MnFeCo in No. 42
functional: PW91
remark: another spin order may be lower
net moment: 5.08 μB/formula unit

thortveitite-type scandium pyrosilicate
functional: HSE06 hybrid DFT
net moment: 0.00 μB/formula unit

Li2Y2CdTe5 in R3m
functional: HSE06 hybrid DFT
net moment: 0.00 μB/formula unit

MgHg2 in No. 139
functional: r2SCAN meta-GGA
net moment: 0.00 μB/formula unit

Rb2BaF4 in No. 122
functional: r2SCAN meta-GGA
net moment: 0.00 μB/formula unit

BaAs2P in No. 12
functional: r²SCAN+rVV10
net moment: 0.00 μB/formula unit

AgCrS2 in P-3m1
functional: LDA+U
remark: another spin order may be lower
net moment: 3.0 μB/formula unit

CaO2 (calcium dioxide) in No. 139
functional: HSE06 hybrid DFT
net moment: 0.00 μB/formula unit